Simulation summary

Formula & Space group & Functional & Remark & Result \\
\hline
V$_6$O$_{13}$ & C2/m, No. 12 & DFT (PBE) & - & magnetic moment 4.00 μB per formula unit \\
Nb$_4$CoGa & P4/mcc, No. 124 & r2SCAN meta-GGA & - & net moment 0.00 μB/formula unit \\
Cs$_2$Mg$_3$H$_8$ & C2/m, No. 12 & r2SCAN meta-GGA & - & magnetic moment 0.00 μB per formula unit \\
Re$_2$SSe$_2$Te & P3m1, No. 156 & rVV10 & - & magnetic moment 0.43 μB/formula unit \\
Mn2SnS4 & Pnma & r2SCAN meta-GGA & - & magnetic moment per formula unit 0.00 μB \\
12R-Rb2LiFeF6 & R-3m & r2SCAN+U & the magnetic order is undecided & total magnetization per formula unit 0.00 μ_B \\
Ga$_{36}$SbN$_{35}$ & P3m1, No. 156 & r2SCANh & - & net magnetic moment 0.00 μB/formula unit \\
OsTeSe & Pmn2$_1$, No. 31 & r2SCAN+rVV10 & - & total magnetic moment per formula unit 0.00 μB \\
PdAl$_3$ & P2$_1$/m, No. 11 & r2SCAN meta-GGA & - & magnetic moment 0.00 μB/formula unit \\
ZnAl2S4 & I-4 & DFT (PBE) & - & total magnetic moment 0.00 μB/formula unit \\
TiPtIn & P$\bar{6}$2m, No. 189 & v2-sregTM & - & magnetic moment per formula unit 0.4 μB \\
CdHg2MnS4 & Cm & DFT (PBEsol) & not the ground state & total spin moment 4.99 μB per formula unit \\
MnNi3Ga & C2/m & r2SCAN meta-GGA & - & net moment per formula unit 4.92 μB \\
ThPd$_2$Si$_2$ & I4/mmm, No. 139 & r2SCAN meta-GGA & - & magnetic moment 0.00 μB per formula unit \\
ErFeC2 & Amm2 & r2SCAN meta-GGA & 4f moments left out & net magnetic moment 0.00 μB/formula unit \\
TlLa3O5 & R-3m & r2SCAN meta-GGA & - & total spin moment per formula unit 0.00 μB \\
CrIr$_3$ & Pm$\bar{3}$m, No. 221 & r2SCAN+SOC & - & magnetic moment 1.43 μB per formula unit \\
SrCoAlO₆ & No. 163 & DFT (PBEsol) & doubtful: two programs disagree under PBEsol; another spin order may be lower & total spin moment 4.00 μB/formula unit \\
Zn3As2O6 & P21/c & r2SCAN meta-GGA & - & magnetic moment per formula unit 0.00 μB \\
RbBeSb & C2/m, No. 12 & HSE06 hybrid DFT & - & total magnetic moment per formula unit 0.00 μB \\
NbOBr$_2$ & C2, No. 5 & r2SCAN+rVV10 & - & total magnetic moment 0.00 μB/formula unit \\
CsK$_2$MnO$_4$ & I$\bar{4}$2m, No. 121 & WC & other calculations of this phase find no net moment & magnetic moment 2.0 μB/formula unit \\
KIr$_2$Te$_2$ & I4/mmm, No. 139 & r2SCAN+rVV10 & - & magnetic moment 0.00 μB/formula unit \\
B2 PuTe & - & r2SCAN+rVV10 & - & total magnetization per formula unit 6.0 μ_B \\
Ba$_3$Mg$_4$Ge$_4$ & Immm, No. 71 & r2SCANh & - & total spin moment 0.00 μB/formula unit \\
K2Ir3Ge2As & Cmcm & r2SCAN meta-GGA & - & magnetic moment 0.00 μB per formula unit \\
CaMg$_3$Nb$_5$ & I4mm, No. 107 & r2SCAN meta-GGA & - & total magnetic moment 0.00 μB/formula unit \\
schafarzikite-type NiSb$_2$O$_4$ & - & r2SCAN+U & - & magnetic moment 0.00 μB/formula unit \\
Pt$_2$Zn & P$\bar{3}$m1, No. 164 & r2SCAN meta-GGA & - & magnetic moment per formula unit 0.00 μB \\
Zr(TeO3)2 & Pa-3 & r2SCAN+rVV10 & - & total spin moment per formula unit 0.00 μB \\
SnSb$_2$Se$_5$ & C2/m, No. 12 & HSE06+D3 & - & magnetic moment 0.00 μB per formula unit \\
MgTi4Zn5 & P4/mmm & r2SCAN meta-GGA & - & magnetic moment 0.00 μB/formula unit \\